Computed values

When TaRhCoCd in I-4m2 is calculated with r2SCAN, the unit cell volume is 119.6 Å³ and the number of atoms in the cell is 8.
We ran r2SCAN+rVV10 on VTaCu$_6$Te$_8$ in P$\bar{4}$m2, tetragonal and found that its unit cell volume is 405.1 Å³ and its number of formula units Z is 1.
We ran r2SCAN on CuTbS$_2$ in P2$_1$/c, monoclinic and found that its unit cell volume (Z = 4) is 298.4 Å³.
When ZnSn$_2$S$_3$ in P$\bar{3}$m1, trigonal is calculated with r2SCAN, the unit cell volume (Z = 1) is 129.6 Å³.
When Fe$_2$Ti$_3$Mg$_2$ in I4/mmm, tetragonal is calculated with r2SCAN, the unit cell volume is 233.4 Å³ and the number of atoms in the cell is 14.
We ran PBEsol on InTiF4 in P-43m and found that its unit cell volume is 131.9 Å³ and its number of formula units Z is 1.
We ran rVV10 on Ni$_2$ZrB$_2$ in I4/mmm, tetragonal and found that its unit cell volume (10 atoms) is 105.8 Å³.
When ZnBe$_3$SeTe$_3$ in R3m, rhombohedral is calculated with r2SCAN+rVV10, the unit cell volume (hexagonal axes) is 539.3 Å³, the number of formula units Z is 3 and the volume per atom is 22.47 Å³.